In-Ga-Bi compound In$_3$Ga$_2$Bi$_4$ (space group C2/m) by r²SCAN+rVV10 -> E$_{hull}$ 92 meV per atom, cohesive energy of the solid 2.62 eV atom⁻¹, DOS at E$_F$ 0.43 per eV per atom, Sommerfeld parameter γ from the bare DOS at E$_F$ 9.09 mJ/(mol K²), density ρ 8.70 g/cm3, formation energy with SOC 0.065 eV atom⁻¹
Y-Pt-Ga compound Y$_2$Pt$_2$Ga (space group C2/c) by DFT (r2SCAN) -> E$_{hull}$ 66 meV per atom, cohesive energy of the solid 5.68 eV atom⁻¹, DOS at E$_F$ 0.57 per eV per atom, Sommerfeld parameter γ from the bare DOS at E$_F$ 6.70 mJ/(mol K²), density ρ 10.31 g/cm3, formation energy with SOC -1.182 eV atom⁻¹
Rh$_3$SnTe$_5$ (rhodium tin telluride) (space group P2/m) by DFT (r2SCAN) -> E$_{hull}$ 5 meV per atom, cohesive energy of the solid 3.92 eV atom⁻¹, DOS at E$_F$ 0.37 per eV per atom, Sommerfeld parameter γ from the bare DOS at E$_F$ 7.92 mJ/(mol K²), density ρ 8.32 g/cm3, formation energy with SOC -0.475 eV atom⁻¹
Mg-Ir-In compound Mg$_{11}$Ir$_4$In$_9$ (space group Cmmm) by DFT (r2SCAN) -> E$_{hull}$ 50 meV per atom, cohesive energy of the solid 3.11 eV atom⁻¹, DOS at E$_F$ 0.32 per eV per atom, Sommerfeld parameter γ from the bare DOS at E$_F$ 18.2 mJ/(mol K²), density ρ 7.21 g/cm3, formation energy with SOC -0.234 eV atom⁻¹
W-Mo-Ru compound WMo$_2$Ru$_5$ (space group Fmm2) by DFT (r2SCAN) -> E$_{hull}$ 29 meV per atom, cohesive energy of the solid 6.35 eV atom⁻¹, DOS at E$_F$ 0.71 per eV per atom, Sommerfeld parameter γ from the bare DOS at E$_F$ 13.36 mJ/(mol K²), density ρ 12.77 g/cm3, formation energy with SOC -0.012 eV atom⁻¹
ScCrO$_4$ (scandium chromium oxide) (space group I4$_1$/amd) by DFT (r2SCAN) -> E$_{hull}$ 52 meV per atom, cohesive energy of the solid 5.84 eV atom⁻¹, DOS at E$_F$ 0.39 per eV per atom, Sommerfeld parameter γ from the bare DOS at E$_F$ 5.46 mJ/(mol K²), density ρ 3.85 g/cm3
Zr4AgZn5 (space group P4/mmm) by DFT (r2SCAN) -> E$_{hull}$ 64 meV per atom, cohesive energy of the solid 3.55 eV atom⁻¹, DOS at E$_F$ 0.37 per eV per atom, Sommerfeld parameter γ from the bare DOS at E$_F$ 8.6 mJ/(mol K²), density ρ 7.47 g/cm3
YTiSi (yttrium titanium silicide) (space group Pnma) by DFT (r2SCAN) -> E$_{hull}$ 50 meV per atom, cohesive energy of the solid 5.18 eV atom⁻¹, DOS at E$_F$ 0.59 per eV per atom, Sommerfeld parameter γ from the bare DOS at E$_F$ 4.14 mJ/(mol K²), density ρ 4.42 g/cm3
Nd-Cr-Al compound NdCr$_4$Al$_8$ (space group I4/mmm) by DFT (r2SCAN) -> E$_{hull}$ 4 meV per atom, DOS at E$_F$ 0.27 per eV per atom, Sommerfeld parameter γ from the bare DOS at E$_F$ 8.2 mJ/(mol K²), density ρ 4.38 g/cm3, net moment of the non-4f electrons 0.00 μB per formula unit
TiTa$_2$P (titanium tantalum phosphide) (space group Cmcm) by DFT (r2SCAN) -> E$_{hull}$ 44 meV per atom, cohesive energy of the solid 6.72 eV atom⁻¹, DOS at E$_F$ 0.48 per eV per atom, Sommerfeld parameter γ from the bare DOS at E$_F$ 4.48 mJ/(mol K²), density ρ 11.29 g/cm3, formation energy with SOC -0.732 eV atom⁻¹
La2RhSi3 (space group P6/mmm) by DFT (r2SCAN) -> E$_{hull}$ 0.0 meV per atom, cohesive energy of the solid 5.54 eV atom⁻¹, DOS at E$_F$ 0.35 per eV per atom, Sommerfeld parameter γ from the bare DOS at E$_F$ 4.92 mJ/(mol K²), density ρ 5.93 g/cm3
L21 Ni$_2$TaAl by DFT (r2SCAN) -> E$_{hull}$ 13 meV per atom, cohesive energy of the solid 5.69 eV atom⁻¹, DOS at E$_F$ 0.51 per eV per atom, Sommerfeld parameter γ from the bare DOS at E$_F$ 4.80 mJ/(mol K²), density ρ 10.34 g/cm3, formation energy with SOC -0.474 eV atom⁻¹; vs measured: Sommerfeld coefficient 10.008 mJ/(mol K²) (Heusler)